Calculated properties

| formula | symmetry | theory | states at the Fermi level [per eV per atom] |
|---|---|---|---|
| Zr$_{6}$CrTe$_{2}$ | P$\bar{6}$2m, hexagonal | DFT-r2SCAN | 0.67 |
| Y$_{4}$CSe$_{3}$ | I4/mmm, tetragonal | DFT-r2SCAN | 0.34 |